Calculated properties

| compound | symmetry | theory | highest polar longitudinal frequency [cm-1] |
|---|---|---|---|
| Ca3GaAs3 | Pnma | DFT (r2SCAN) | 267 |
| potassium hydrogen selenite | P1̄ | DFT (r2SCAN) | 3192 |
| CuAgPO₄ | P2₁/c | r2SCAN and HSE06 | 1122 |
| silver hexafluorosilicate | C2/m | DFT (r2SCAN) | 794 |
| alpha-MnMoO4 | C2/m | r2SCAN+U and HSE06 | 992 |
| Na₂C₂O₄N₈·3H₂O | C2 | DFT (r2SCAN) | 3712 |
| Pb9(ClO4)2F16 | R-3 | r2SCAN and r2SCAN+rVV10 | 1140 |
| SnGa₄S₇ | Pc | DFT (r2SCAN) | 408 |
| MnLaO₄ | P2₁/c | r2SCAN+U and HSE06 | 912 |
| BaNpO₄(OH)·H₂O | P1̄ | DFT (r2SCAN) | 3624 |
| TiLaF₇ | P2₁/c | DFT (r2SCAN) | 699 |
| MnMgBi₂O₆ | R3 | r2SCAN+U and HSE06 | 684 |
| Sc₃BO₆ | Cmc2₁ | DFT (r2SCAN) | 982 |
| Mn₂Ca₃Si₄O₁₄ | C2/c | r2SCAN+U and HSE06 | 1089 |
| ScAgS₂ | P3̄m1 | DFT (r2SCAN) | 376 |
| BOS | P1 | r2SCAN and r2SCAN+rVV10 | 1358 |
| Cu₂Ca₃O₅ | Immm | PBEsol+U | 682 |
| kesterite-type CZTS | - | DFT (r2SCAN) | 358 |
| Sc₂Cu₂Ge₄O₁₃ | P2₁/m | r2SCAN and HSE06 | 1020 |
| Ca3Ga4O9 | Cmm2 | DFT (r2SCAN) | 792 |
| cesium bismuthide | Fm3̄m | r2SCAN and r2SCAN+rVV10 | 74 |
| In₃TlS₅ | C2/m | DFT (r2SCAN) | 347 |
| Rb2Ti6O13 | C2/m | DFT (r2SCAN) | 934 |
| Mg4Mo2O9 | C2/c | r2SCAN+U and HSE06 | 843 |
| Ba2CaSi4B2O14 | I-42m | DFT (r2SCAN) | 1176 |
| silver hexacyanocobaltate | P3̄1m | DFT (r2SCAN) | 2237 |
| Mo₃Ca₂O₈ | P1̄ | r2SCAN+U and HSE06 | 739 |
| C₈H₁₀Br₂MnN₄O₂ | C2/c | r2SCAN+rVV10 and HSE06 | 3659 |
| antifluorite magnesium stannide | Fm3̄m | DFT (r2SCAN) | 233 |
| ErS₂ | P2₁/c | DFT (r2SCAN) | 314 |
| KLaSiC₄N₈ | P2₁2₁2 | DFT (r2SCAN) | 2286 |
| BaVB₂O₆ | R3̄ | r2SCAN+U and HSE06 | 1418 |